Calculated properties

crystal; theory; remark; p-type barrier height [eV]
crystalline PtRu/a-Al2O3, with 2 interfacial O atoms per nm²; r2SCAN with HSE06 band edges; "a learned potential made the glass; doubtful"; 3.186